{"compound": "NiTl2Cl5", "space_group": "I4mm", "method": "DFT-PBEsol", "remark": "another spin order may be lower", "total magnetic moment [μB/formula unit]": 1.00}
{"compound": "VRuO5", "space_group": "Cc", "method": "r2SCAN+U", "total magnetic moment [μB/formula unit]": 0.00}
{"compound": "TiFeCoSi", "space_group": "I-4m2", "method": "DFT-r2SCAN", "remark": "another spin order may be lower", "total magnetic moment [μB/formula unit]": 1.0}
{"compound": "6H-Ru2CdBa3O9", "method": "DFT-r2SCAN", "total magnetic moment [μB/formula unit]": 0.00}
{"compound": "Mn4Fe2Ga3", "space_group": "P-3m1", "method": "DFT-r2SCAN", "total magnetic moment [μB/formula unit]": 18.89}
{"compound": "SnNiAgS4", "space_group": "Imma", "method": "DFT-r2SCAN", "total magnetic moment [μB/formula unit]": 1.00}
{"compound": "Al8Co2Mn", "space_group": "Cmmm", "method": "DFT-r2SCAN", "total magnetic moment [μB/formula unit]": 2.96}
{"compound": "TaVN2", "space_group": "P-6m2", "method": "DFT-r2SCAN", "total magnetic moment [μB/formula unit]": 0.00}
{"compound": "CuScH2", "space_group": "P4/mmm", "method": "DFT-r2SCAN", "total magnetic moment [μB/formula unit]": 0.35}
{"compound": "OsYB2", "space_group": "Pnma", "method": "DFT-r2SCAN", "total magnetic moment [μB/formula unit]": 0.00}
{"compound": "PdCoFeMn", "space_group": "P4mm", "method": "RPBE", "total magnetic moment [μB/formula unit]": 0.00}
{"compound": "Al4K2GeSiAs2", "space_group": "P3m1", "method": "r2SCAN+rVV10", "total magnetic moment [μB/formula unit]": 0.00}
{"compound": "RbNaHgSnTe4", "space_group": "C2", "method": "DFT-r2SCAN", "total magnetic moment [μB/formula unit]": 0.00}
{"compound": "HfNbCu2", "space_group": "Pm-3m", "method": "DFT-r2SCAN", "total magnetic moment [μB/formula unit]": 0.00}
{"compound": "Ra2SbI", "space_group": "R-3m", "method": "r2SCAN+rVV10", "total magnetic moment [μB/formula unit]": 0.00}
{"compound": "Fe3Mn", "space_group": "Fm-3m", "method": "DFT (LDA)", "total magnetic moment [μB/formula unit]": 6.85}